DFT results

PtRhCu$_2$ [I-4m2, no. 119] by MACE-MPA-0 (machine-learned potential) -> volume of the unit cell 108.2 Å³, number of formula units Z 2